Simulation summary

r²SCAN predicts that NiFeP (P4/nmm) has a magnetic moment of 0.00 Bohr magnetons per atom. r²SCAN gives Ni3S (C2) an electronic density of states at the Fermi level N(EF) of 0.76 per eV per atom.